Simulation summary

When PtEuGe [P213, no. 198] is calculated with DFT-r2SCAN, the Im ε_inter at ħω = 0.5 eV is 43, the Im ε_inter at ħω = 0.75 eV is 31, the Im ε_inter at ħω = 1 eV is 25, the Im ε_inter at ħω = 1.25 eV is 25, the Im ε_inter at ħω = 1.5 eV is 21 and the Im ε_inter at ħω = 2 eV is 19. We ran DFT-r2SCAN on ZnRhNi2 [I4/mmm, no. 139] and found that its Im ε_inter at ħω = 3 eV is 11 and its Im ε_inter at ħω = 5 eV is 5.9. We ran DFT-r2SCAN on Sn2Al2PtIrY3 [Amm2, no. 38] and found that its Im ε_inter at ħω = 3 eV is 14 and its Im ε_inter at ħω = 5 eV is 8.9. When BaAu2Al2 [C2/c] is calculated with DFT-r2SCAN, the Im ε_inter at ħω = 0.5 eV is 57, the Im ε_inter at ħω = 0.75 eV is 43, the Im ε_inter at ħω = 1 eV is 30, the Im ε_inter at ħω = 1.25 eV is 25, the Im ε_inter at ħω = 1.5 eV is 20 and the Im ε_inter at ħω = 2 eV is 15. When Sc4IrPd2 [R-3m] is calculated with DFT-r2SCAN, the Im ε_inter at ħω = 3 eV is 7.7 and the Im ε_inter at ħω = 5 eV is 10. When NbGeSb [P4/nmm, no. 129] is calculated with DFT-r2SCAN, the Im ε_inter at ħω = 0.5 eV is 12, the Im ε_inter at ħω = 0.75 eV is 15, the Im ε_inter at ħω = 1 eV is 18, the Im ε_inter at ħω = 1.25 eV is 12, the Im ε_inter at ħω = 1.5 eV is 12 and the Im ε_inter at ħω = 2 eV is 17. When IrRhScY [F-43m, no. 216] is calculated with DFT-r2SCAN, the Im ε_inter at ħω = 3 eV is 6.9 and the Im ε_inter at ħω = 5 eV is 10. When Ag3PtY2 [Pmm2, no. 25] is calculated with DFT-r2SCAN, the Im ε_inter at ħω = 3 eV is 6.9 and the Im ε_inter at ħω = 5 eV is 5.1.